DFT results

1. Cu$_{4}$Ga$_{3}$ in R$\bar{3}$: DFT (r2SCAN) energy above the ground-state hull 104 meV/atom, cohesive energy (E$_{coh}$) 3.46 eV atom⁻¹, electronic density of states at the Fermi level N(E$_{F}$) 0.26 per eV per atom, bare linear specific-heat coefficient γ$_{b}$ 4.34 mJ/(mol K²), D$_{calc}$ 8.44 g/cm^3